First-principles data

Ce2Ti2O5Se2 (space group #139) by r2SCAN meta-GGA → ΔE_hull 12 meV/atom, energy of cohesion 6.40 eV atom⁻¹, total density of states (TDOS) at EF 0.43 per eV per atom, Sommerfeld constant without mass enhancement 11.2 mJ/(mol K²), density 5.55 g/cc